r2SCAN+rVV10 predicts that K₃Bi₅Cu₂S₁₀ (space group Pnnm) has an elastic constant C11 of 58.7 GPa, an elastic constant C12 of 21.6 GPa, an elastic constant C13 of 29.2 GPa, an elastic constant C22 of 67.6 GPa, an elastic constant C23 of 19.3 GPa and an elastic constant C33 of 93.2 GPa.
r2SCAN gives MgTi₄C₄O (space group I4/mmm) a calculated density of 4.59 g cm⁻³, an E_coh of 6.64 eV/atom and a DOS at EF of 0.129 per eV per atom.
r2SCAN + spin-orbit coupling predicts that SiTe (space group Cmc2₁) (remark: The undoped crystal's own electrons and holes change the coefficient by 10 μV/K or more up to 10¹⁸ per cm³ at 600 K and up to 10¹⁹ at 900 K, and the second set's often at heavier doping and lower temperature too. Those values, of which some even have their sign reversed, hang on the gap, and on giving electrons and holes the same relaxation time. r2SCAN usually makes a gap too narrow. HSE06 gives these bands a gap of 0.91 eV) has an intrinsic σ/τ at 300 K of 2.7e-05 ×10¹⁸ per Ω m s, an intrinsic σ/τ at 600 K of 0.030 ×10¹⁸ per Ω m s and an intrinsic σ/τ at 900 K of 0.39 ×10¹⁸ per Ω m s.
r2SCAN gives ScMgRu (space group Cmcm) a reflectance (λ = 450 nm) of 49 %, a reflectance (λ = 550 nm) of 49 %, a reflectance (λ = 633 nm) of 52 % and a reflectance (λ = 650 nm) of 52 %.